First-principles data

crystal; space group; method; remark; net moment per formula unit [μB]
La2FeMoCu2Al10; C2, #5; HSE06; "doubtful; another spin order may be lower"; 2.19